* Sc2PtZn (P4/mmm): r2SCAN (remark: metallic, and in good metals electrons carry most of the heat) B/G 2.26, longitudinal speed of sound 4.76 km/s, shear wave velocity 2.51 km/s, mean sound velocity v_m 2.81 km/s, Debye temperature (Θ_D) 320 K, minimum lattice thermal conductivity 0.80 W m-1 K-1